Computed values

formula, symmetry, functional, result
hafnium titanate, P2₁/m, PBEsol, conventional cell volume (12 atoms) 220.4 Å³
Ag2ZrCl6, R-3, r2SCAN+rVV10, "conventional cell volume (hexagonal axes, 27 atoms) 648.5 Å³"
lithium orthoplumbate, Cmcm, r²SCAN, conventional cell volume 390.6 Å³; number of atoms in the cell 36
NiSi₂Sr, R-3m, PBEsol, conventional cell volume (hexagonal axes) 222.0 Å³; number of formula units Z 3; volume per atom 18.50 Å³
Rb2K2BeAsP, R3m, LDA, "conventional cell volume (hexagonal axes, Z = 3) 683.8 Å³"
InMg₅, P4/mmm, optB88-vdW, conventional cell volume 138.2 Å³; number of formula units Z 1; volume per atom 23.03 Å³
strontium germanate, Pm-3m, optB88-vdW, conventional cell volume 56.60 Å³; number of atoms in the cell 5
C₂CoLa, P4₁, r²SCAN, conventional cell volume 215.9 Å³; number of formula units Z 4